Task: estimate the MACE-MPA-0 (machine-learned potential) result for rhombohedral PtNiGe2Si2 (R-3m, no. 166) (-1.2% [0001] uniaxial strain).
Answer: E_strain 0.632 meV per atom and σ (uniaxial, tension positive) -1.006 GPa

Q: What does PET-OMat-S (machine-learned potential) give for trigonal Al5InAs6 (P-31m, no. 162) (-2% [1-100] uniaxial strain)?
A: The E_strain is 1.848 meV per atom and the σ (uniaxial, tension positive) is -1.487 GPa.

Q: What does PET-OMat-S (machine-learned potential) give for K2PtS2 (Immm) (+2% biaxial strain in the (010) plane)?
A: The E_strain is 5.521 meV per atom and the average in-plane stress (tensile positive) is 1.716 GPa.

Task: estimate the r2SCAN result for monoclinic VPtGe (P21/m, no. 11) (+4.5% equibiaxial strain in (100), other strain components zero) (remark: doubtful: two programs disagree under PBEsol).
Answer: E_strain 70.81 meV per atom

Q: What does PBEsol give for tetragonal AlPS4 (I-4, no. 82) ((001) in-plane biaxial strain of -3%)?
A: The E_strain is 2.581 meV per atom and the average in-plane stress (tensile positive) is -0.628 GPa.

Q: What does PBEsol give for monoclinic Ga4PAsSb2 (Cm, no. 8) (under +6.75% shear between [001] and [010])?
A: The E_strain is 13.23 meV per atom and the shear stress component is 2.521 GPa.

Q: What does PET-MAD-S 1.6 (machine-learned potential) give for hexagonal YSi2 (P6/mmm, no. 191) (-0.8% [0001] uniaxial strain)?
A: The E_strain is 0.490 meV per atom and the σ (uniaxial, tension positive) is -1.051 GPa.

Q: What does PET-OMAD-S (machine-learned potential) give for orthorhombic Y2SSe2 (Immm, no. 71) ((100) in-plane biaxial strain of +1.5%)?
A: The E_strain is 4.655 meV per atom and the average in-plane stress (tensile positive) is 1.707 GPa.

Task: estimate the TM result for rhombohedral ZnInAsSe (R3m, no. 160) ((0001) in-plane biaxial strain of +0.5%) (remark: doubtful: the cell isn't fully relaxed).
Answer: E_strain 0.320 meV per atom and average in-plane stress (tensile positive) 0.495 GPa

Q: What does PBEsol give for cubic KAg3ZrSe4 (P-43m, no. 215) (-0.8% [110] uniaxial strain)?
A: The E_strain is 0.011 meV per atom and the σ (uniaxial, tension positive) is -0.013 GPa.

Q: What does PBEsol give for monoclinic Mg2Ge2PBi3 (C2, no. 5) (under +6.75% shear between [001] and [010])?
A: The E_strain is 2.846 meV per atom and the shear stress component is 0.711 GPa.

Task: estimate the PET-OMat-S (machine-learned potential) result for orthorhombic AgCNS (Pnnm) (+3% biaxial strain in the (001) plane, other dimensions held).
Answer: E_strain 3.239 meV per atom and average in-plane stress (tensile positive) 0.860 GPa